Ba2SrCa7 (Cmmm) by DFT-r2SCAN -> number of electrons outside the atoms per formula unit 0.53
Ca6Te5 (C2/m) by r2SCAN+rVV10 -> number of electrons outside the atoms per formula unit 0.81
PdIrSr6Ba2 (Fm-3m) by DFT-r2SCAN -> number of electrons outside the atoms per formula unit 0.44
Zn2Y5Sb (I4/mcm) by DFT-r2SCAN -> number of electrons outside the atoms per formula unit 0.27
RhMgCa2Ba (P4/mmm) by DFT-r2SCAN -> number of electrons outside the atoms per formula unit 0.05
Y7InS5 (Cmcm) by DFT-r2SCAN -> number of electrons outside the atoms per formula unit 0.22
Fr8Br4Cl3 (C2/m) by r2SCAN+rVV10 -> number of electrons outside the atoms per formula unit 0.28
Zr8Bi (I4/mmm) by DFT-r2SCAN -> number of electrons outside the atoms per formula unit 0.08
AuMg5 (P-62m) by DFT-r2SCAN -> number of electrons outside the atoms per formula unit 2.39
Ag2Sr8P (C2/m) by r2SCAN+rVV10 -> number of electrons outside the atoms per formula unit 0.35
Zn2Mg4Y (P4_2/mnm) by DFT-r2SCAN -> number of electrons outside the atoms per formula unit 0.33
CaMgP (I4/mmm) by DFT-r2SCAN -> number of electrons outside the atoms per formula unit 0.53